DFT results

Crystal & Symmetry & System & Method & Remark & Result \\
\hline
Rb2Ag2SnCl6 & C2/m & - & r2SCAN+rVV10 & - & E above hull 141 meV per atom; energy of cohesion 3.12 eV atom⁻¹; mass density 3.64 g/cm^3; formation energy with SOC -1.355 eV atom⁻¹ \\
Nb$_{12}$SnSb$_3$ & Pmmm, #47 & - & DFT-r2SCAN & - & D(E$_F$) 0.76 per eV per atom \\
Ga$_3$P$_2$As & Imm2, #44 & - & DFT-PBEsol & - & calculated minimum direct band gap 1.300 eV \\
AgVOF$_4$ & P2$_1$/c, #14 & conduction electrons & r2SCAN with spin–orbit coupling & The undoped crystal's own electrons and holes change the coefficient by 10 μV/K or more up to 10¹⁸ per cm³ at 900 K, and the second set's often at heavier doping and lower temperature too. Those values hang on the gap, and on giving electrons and holes the same relaxation time. r2SCAN usually makes a gap too narrow. HSE06 gives these bands a gap of 3.22 eV; The electrons are so heavy that they may hop rather than move in bands, which the calculation assumes & Seebeck coefficient at 900 K and a carrier concentration of 1e+18 cm⁻³ -742 uV/K; Seebeck coefficient at 900 K and a carrier concentration of 1e+19 cm⁻³ -662 uV/K; Seebeck coefficient at 900 K and a carrier concentration of 1e+20 cm⁻³ -465 uV/K; Seebeck coefficient at 900 K and a carrier concentration of 1e+21 cm⁻³ -263 uV/K \\
NaSbF$_6$ & Fm$\bar{3}$m, #225 & - & DFT-r2SCAN & has imaginary modes; without LO-TO splitting & top zone-centre optical mode 654 cm-1 \\
Sr$_2$IrPdAl$_4$ & Amm2, #38 & - & DFT-r2SCAN & - & shortest Ir–Al bond length 2.52 Å; shortest Pd–Al bond length 2.57 Å; shortest Sr–Ir bond length 3.06 Å; shortest Sr–Pd bond length 3.06 Å \\
RbClF$_6$ & R$\bar{3}$, #148 & - & r2SCAN shifted to the HSE06 gap & - & ordinary refractive index at 589 nm 1.84; refractive index for 589 nm light polarised parallel to the c-axis 1.85 \\
full-Heusler Pd$_2$HfGa & - & r²SCAN-relaxed geometry & RPA & - & atomization energy per atom 4.81 eV atom⁻¹ \\
Ba$_2$Sc$_2$Si$_2$O & I4/mmm, #139 & - & r2SCAN+rVV10 & - & Sc quadrupolar coupling constant C$_Q$ (absolute value) 7.03 MHz; max. NQR freq. (Sc) 1.40 MHz; electric field gradient V$_{zz}$ at Si 0.24 ×10²¹ V/m²; Si-site field-gradient asymmetry parameter 0.00; electric field gradient V$_{zz}$ at O -0.61 ×10²¹ V/m²; O-site field-gradient asymmetry parameter 0.00 \\
(11$\bar{2}$0)-oriented phenacite-type Zn$_2$GeO$_4$ surface & - & top layer O, then 2 O, from the bulk band edges & DFT-HSE06 & - & surface ionization potential 9.1 eV \\
NbPtGa & F-43m & electrons & r2SCAN with spin–orbit coupling & The undoped crystal's own electrons and holes change the coefficient by 10 μV/K or more up to 10¹⁸ per cm³ at 600 K and up to 10¹⁹ at 900 K, and the second set's often at heavier doping and lower temperature too. Those values hang on the gap, and on giving electrons and holes the same relaxation time. HSE06 gives these bands a gap of 0.92 eV & Seebeck coefficient at 900 K and a carrier concentration of 1e+18 cm⁻³ -135 uV/K; Seebeck coefficient at 900 K and a carrier concentration of 1e+19 cm⁻³ -336 uV/K; Seebeck coefficient at 900 K and a carrier concentration of 1e+20 cm⁻³ -198 uV/K; Seebeck coefficient at 900 K and a carrier concentration of 1e+21 cm⁻³ -84 uV/K \\
Sr$_2$Cu$_3$Si & Pmm2, #25 & - & DFT-r2SCAN & - & reflectance at 450 nm 52 %; reflectance at 550 nm 58 %; reflectance at 633 nm 57 %; reflectance at 650 nm 57 % \\
PtCu2 & Cmcm & - & rev-vdW-DF2 & - & density of states within about 0.2 eV of the Fermi energy 0.357 states/eV per atom \\
Lu$_3$Y$_5$O$_{12}$ & P1, #1 & - & DFT-r2SCAN & signs depend on the cell's orientation & piezoelectric charge constant (d$_{21}$) 0.1 pC/N; piezoelectric charge constant (d$_{22}$) 0.2 pC/N; piezoelectric charge constant (d$_{23}$) -0.1 pC/N; piezoelectric charge constant (d$_{24}$) -0.1 pC/N; piezoelectric charge constant (d$_{25}$) -0.1 pC/N; piezoelectric charge constant (d$_{26}$) -0.3 pC/N \\
C$_{13}$H$_{13}$NO$_3$S & P$\bar{1}$, #2 & - & r2SCAN+rVV10 & - & E above hull 222 meV per atom; energy of cohesion 4.93 eV atom⁻¹; mass density 1.50 g/cm^3 \\
NaTiVS4 & Cm & - & DFT-r2SCAN & - & second-order elastic constant C$_{11}$ 57.5 GPa; second-order elastic constant C$_{12}$ 16.3 GPa; second-order elastic constant C$_{13}$ 20.8 GPa; second-order elastic constant C$_{22}$ 125 GPa; second-order elastic constant C$_{23}$ 22.8 GPa; second-order elastic constant C$_{33}$ 113 GPa \\
Ba$_3$Pb$_5$ & Cmcm, #63 & - & DFT-r2SCAN & - & volume-normalised absorption cross-section of a small spherical particle in water over 400–700 nm 16 μm²/μm³; volume-normalised absorption cross-section of a small spherical particle in water over 700–1350 nm 4.5 μm²/μm³ \\
CsNaFe9(PO4)6F2 & P-1 & - & r2SCAN+U & - & shortest P–O bond length 1.52 Å; shortest Fe–O bond length 1.99 Å; shortest Fe–F bond length 2.15 Å; shortest Na–O bond length 2.50 Å; shortest Cs–O bond length 3.14 Å \\
beta-ZrSi & Cmcm, #63 & - & DFT-HSE06 & - & wavenumber of the lowest-lying optical phonon at the Brillouin zone centre (negative if imaginary) 161.5 cm-1 \\
Ta$_2$NiRh$_2$Ir$_3$ & P$\bar{4}$m2, #115 & - & DFT-r2SCAN & - & B$_0$ 310 GPa \\
AgMg$_2$GeSe$_4$ & I$\bar{4}$2m, #121 & - & DFT-HSE06 & - & calculated energy band gap 0.0 eV \\
La$_6$Ge$_2$SiTe$_3$ & C2/m, #12 & - & r2SCAN+rVV10 & - & ε$_2$ at 0.5 eV excluding the intraband (Drude) term 17; ε$_2$ at 0.75 eV excluding the intraband (Drude) term 13; ε$_2$ at 1 eV excluding the intraband (Drude) term 12; ε$_2$ at 1.25 eV excluding the intraband (Drude) term 12; ε$_2$ at 1.5 eV excluding the intraband (Drude) term 11; ε$_2$ at 2 eV excluding the intraband (Drude) term 6.7 \\
wurtzite ZnS & P6$_3$mc, #186 & -1.2% [11$\bar{2}$0] uniaxial strain & DFT-r2SCAN & - & mean ε$_{trans}$ 0.331 % \\
NiPS$_4$ & P$\bar{1}$, #2 & - & r2SCAN+rVV10 & - & mean atoms-in-molecules (AIM) charge on Ni 0.75 e; mean atoms-in-molecules (AIM) charge on P 1.65 e; mean atoms-in-molecules (AIM) charge on S -0.60 e \\